DFT results

monoclinic Li4O12Sn2Ti3 (C2/c) by HSE06 hybrid DFT → atomic volume 11.0 Å³ per atom
cubic Au2CdY (Fm-3m) by r2SCAN meta-GGA → lightness in the CIE L*a*b* color space 87, a* -2, CIELAB b* 24, C* 24
cubic AsCa3N (Pm-3m), holes in the valence band by HSE06 with spin–orbit coupling → Seebeck coefficient α for a doping density of 1e+18/cm³ at 600 K 508 uV/K, Seebeck coefficient α for a doping density of 1e+19/cm³ at 600 K 314 uV/K, Seebeck coefficient α for a doping density of 1e+20/cm³ at 600 K 150 uV/K, Seebeck coefficient α for a doping density of 1e+21/cm³ at 600 K 56 uV/K
monoclinic AtBiCl2 (C2/m) by r2SCAN+rVV10 → effective hole mass mh parallel to [101] 1.7 m₀, m*h,b 2.6 m₀, hole eff. mass (3° from [10−1]) 2.7 m₀